Computed values

## W2Mo4CoRu3 (Amm2)
SevenNet-l3i5 (machine-learned potential) results
cell volume V: 297.7 Å³
number of atoms in the cell: 20

## orthorhombic WRuB2 (Imm2, orthorhombic)
DFT (r2SCAN) results
cell volume V (8 atoms): 85.76 Å³
volume per atom: 10.72 Å³